Simulation summary

Formula	Symmetry	Theory	Distance to the convex hull [meV per atom]	Cohesive energy [eV atom⁻¹]	Density of states at the Fermi level [per eV per atom]	γ_bare [mJ/(mol K²)]	Crystal density [g/cm³]	SOC-corrected formation energy [eV atom⁻¹]
Au12Pd3V	No. 123	r2SCAN	28	3.70	0.48	18.1	16.82	-0.087